Computed values

1. intermetallic Sr$_2$MnPt$_4$Sn$_3$ [P-4m2]: DFT (r2SCAN) distance between the nearest platinum and tin atoms 2.64 Å, distance between the nearest manganese and platinum atoms 2.66 Å, distance between the nearest strontium and platinum atoms 3.48 Å
2. TaMnPd14 [P4/mmm]: DFT (r2SCAN) distance between the nearest tantalum and palladium atoms 2.72 Å, smallest palladium–palladium separation d$_{min}$ 2.73 Å, distance between the nearest manganese and palladium atoms 2.74 Å
3. intermetallic Pd$_{12}$PtAg$_3$ [P4/mmm]: DFT (r2SCAN) smallest palladium–palladium separation d$_{min}$ 2.76 Å, distance between the nearest palladium and platinum atoms 2.76 Å, distance between the nearest palladium and silver atoms 2.79 Å
4. magnesium chromium tantalum nitride Mg$_2$CrTaN$_4$ [P2/m]: DFT (r2SCAN) distance between the nearest tantalum and nitrogen atoms 2.08 Å, distance between the nearest chromium and nitrogen atoms 2.10 Å, distance between the nearest magnesium and nitrogen atoms 2.18 Å
5. intermetallic PuCuIn$_5$ [P4/mmm]: DFT (r2SCAN) distance between the nearest copper and indium atoms 2.77 Å, smallest indium–indium separation d$_{min}$ 2.96 Å, distance between the nearest plutonium and indium atoms 3.23 Å
6. Ni8BAs2 [C2/m]: DFT (r2SCAN) distance between the nearest nickel and boron atoms 2.00 Å, distance between the nearest nickel and arsenic atoms 2.27 Å
7. K$_2$BaCdBiSb [Pmc2$_1$]: r²SCAN+rVV10 distance between the nearest cadmium and bismuth atoms 3.05 Å, distance between the nearest cadmium and antimony atoms 3.07 Å, distance between the nearest potassium and bismuth atoms 3.40 Å, distance between the nearest barium and bismuth atoms 3.50 Å
8. τ-boride Ti$_3$Co$_{20}$B$_6$: DFT (r2SCAN) distance between the nearest cobalt and boron atoms 2.07 Å, distance between the nearest titanium and cobalt atoms 2.41 Å
9. strontium palladium germanide Sr$_3$Pd$_{20}$Ge$_6$ [Fm-3m]: DFT (r2SCAN) distance between the nearest palladium and germanium atoms 2.48 Å, distance between the nearest strontium and palladium atoms 2.95 Å
10. intermetallic HfAuZn$_{11}$ [C2/m]: DFT (r2SCAN) smallest zinc–zinc separation d$_{min}$ 2.49 Å, distance between the nearest gold and zinc atoms 2.58 Å, distance between the nearest hafnium and zinc atoms 3.05 Å
11. SrAsH [R3m]: DFT (r2SCAN) distance between the nearest arsenic and hydrogen atoms 1.54 Å, distance between the nearest strontium and hydrogen atoms 2.76 Å
12. Fe2AuO [Ima2]: DFT (r2SCAN) distance between the nearest iron and oxygen atoms 2.00 Å, distance between the nearest iron and gold atoms 2.66 Å